[r2SCAN+rVV10] CsBiSb in C2/m, #12: formation energy per atom = -0.4 eV/atom
[r²SCAN] Rh2IrPtAl4 in P4/mmm: formation energy per atom = -1.1 eV/atom
[r2SCAN+rVV10] BAsH4 in Amm2, #38: formation energy per atom = 0.0 eV/atom
[PET-OMAD-S (machine-learned potential)] GaScIn2N4 in R-3m: formation energy per atom = -0.4 eV/atom
[r2SCAN+rVV10] Ca3Bi2 in R-3c: formation energy per atom = -1.0 eV/atom [observed: Ca3Bi2 (phase not stated): formation enthalpy = -126 kcal/mol, or -1.09 eV/atom (298 K)]
[HSE06] Na2TiO3 in C2/c, #15: formation energy per atom = -2.5 eV/atom [observed: Na2TiO3 (phase not stated): formation enthalpy = -1591.2 kJ/mol (298 K)]
[r²SCAN] K2MgCdBr6 in C2/m: formation energy per atom = -1.6 eV/atom
[r²SCAN] NaRe2ON3 in Pm, #6: formation energy per atom = -0.6 eV/atom
[r²SCAN] 312 MAX phase Ti3GeC2: formation energy per atom = -1.0 eV/atom
[optB88-vdW] SrCaZnN2 in Cmcm, #63 (remark: doubtful: it includes the strain energy of another functional's geometry): formation energy per atom = -0.8 eV/atom
[r²SCAN] Mn4FeCl10 in Pnnm, #58: formation energy per atom = -1.5 eV/atom
[r²SCAN] Sr2Pb3 in P4/mbm, #127: formation energy per atom = -0.6 eV/atom
[r²SCAN] Ni(SH)2 in R-3: formation energy per atom = -0.2 eV/atom
[r²SCAN] Sr3ClF5 in Amm2: formation energy per atom = -3.9 eV/atom
[r²SCAN] OsRhAs2 in P21/m, #11: formation energy per atom = -0.2 eV/atom
[r²SCAN] HfNbC2 in I41/amd: formation energy per atom = -0.9 eV/atom
[r2SCAN+U] Cs3FeO4 in Pba2, #32: formation energy per atom = -1.4 eV/atom
[rev-vdW-DF2] HfIrTe in F-43m: formation energy per atom = -0.4 eV/atom
[r²SCAN] Ti6Ag2In in I4/mmm, #139, no spin: formation energy per atom = -0.1 eV/atom
[r²SCAN] PtB in P-3m1: formation energy per atom = -0.2 eV/atom
[r2SCAN+rVV10] BaSiH2 in Pnma, #62: formation energy per atom = -0.5 eV/atom
[GGA-PBE] orthorhombic VPO4 in Cmcm, #63: formation energy per atom = -2.2 eV/atom
[r²SCAN] LiTmO2 in I41/amd: formation energy per atom = -3.3 eV/atom
[r2SCAN+rVV10] RbCuTe in Pmma: formation energy per atom = -0.6 eV/atom